Calculated properties

- SbSeI (space group P3m1): r2SCAN with spin-orbit coupling ΔE_valley (VBM, r2SCAN) 0.000 meV
- KBi3O4I2 (space group Amm2): r2SCAN with spin-orbit coupling ΔE_valley (VBM, r2SCAN) 5 meV
- CuIn2S3I (space group Cm, monoclinic): r2SCAN with spin-orbit coupling ΔE_valley (VBM, r2SCAN) 0.000 meV